Computed values

[r²SCAN] CuYZn (space group P-62m, #189): L* = 77, CIELAB red-green coordinate a* = -3, CIE 1976 b* coordinate = -4, C* (CIELAB color) = 5
[r²SCAN] Cs2NaCu2Cl6 (space group C2/m): site-averaged Cu spin moment (incl. induced contributions) = 0.50 μB
[r²SCAN] Cu4Ge4Hf2Zr (space group Immm, #71): reflectivity for light of wavelength 450 nm = 51 %, reflectivity for light of wavelength 550 nm = 50 %, reflectivity for light of wavelength 633 nm = 47 %, reflectivity for light of wavelength 650 nm = 47 %
[r2SCAN with spin–orbit coupling] Cs2RaBr4 (space group I-42d): electronic band gap at the r2SCAN+SOC level = 4.75 eV
[r²SCAN] InNScY2 (space group P4/mmm, #123): volume = 21 Å3/atom
[r2SCAN+U] monoclinic Gd2MoO6 (remark: the magnetic order is undecided): net spin moment = 0.0 μ_B/atom
[HSE] C16H30CrO4P2 (space group P-1, #2): calculated lowest direct bandgap = 4.37 eV, calculated band-gap energy (incl. SOC) = 4.36 eV
[r²SCAN] Bi2O5Sr2 (space group Pnma, #62), at 300 K: ω at 50% κph accumulation = 35 cm^-1, ω at 90% κph accumulation = 102 cm^-1
[r2SCAN+U] BaBiFeO6Sr (space group F-43m, #216): shortest Fe–O distance = 2.00 angstrom, shortest Bi–O distance = 2.09 angstrom, shortest Ba–O distance = 2.90 angstrom, shortest Sr–O distance = 2.90 angstrom
[r2SCAN+rVV10] AgCl6IrRb2 (space group Fm-3m, #225): G-modulus = 16.0 GPa, elastic modulus (E) = 42.5 GPa, negative ratio of transverse to axial strain = 0.33, mass density = 4.54 g/cm³, bulk modulus −V(∂P/∂V) = 40.6 GPa, universal anisotropy index A^U = 0.39
[r²SCAN] LaOS2Te (space group P4/nmm, #129): calculated energy gap = 0.0 eV
[r²SCAN] Co4Mg3Si4 (space group I-43m, #217): ratio of absorption cross-section to particle volume for a small sphere suspended in water at wavelengths of 400 to 700 nm = 13 μm²/μm³, ratio of absorption cross-section to particle volume for a small sphere suspended in water at wavelengths of 700 to 1350 nm = 8.3 μm²/μm³